Computed values

Q: What does DFT-r2SCAN give for CsMgCo2O6 in P-1?
A: The unit cell volume is 296.6 Å³, the number of formula units Z is 2 and the volume per atom is 14.83 Å³.

Q: What does DFT-r2SCAN give for β-SnS in Cmcm?
A: The conventional cell volume (Z = 4) is 197.3 Å³.

Task: estimate the DFT-r2SCAN result for Na2SrInF8 in Pmmm.
Answer: unit-cell volume (12 atoms) 162.0 Å³ and volume per atom 13.50 Å³

Task: estimate the MACE-MPA-0 (machine-learned potential) result for manganese monoselenide (MnSe) in Cmcm (remark: doubtful).
Answer: cell volume (Z = 4) 161.0 Å³ and volume per atom 20.13 Å³

Task: estimate the PET-OMat-S (machine-learned potential) result for TiNbAl4 in F222.
Answer: unit cell volume (24 atoms) 400.5 Å³ and volume per atom 16.69 Å³

Q: What does DFT-r2SCAN give for Cd2Sn2AsBiSb2 in C2?
A: The volume of the unit cell (16 atoms) is 542.9 Å³.

Q: What does DFT (LDA) give for Cd3ZnTe4 in Cm?
A: The unit cell volume is 513.1 Å³, the number of formula units Z is 2 and the volume per atom is 32.07 Å³.

Q: What does EAM (force field) give for Ta3W2Mo4 in P-3m1?
A: The unit cell volume (9 atoms) is 147.7 Å³.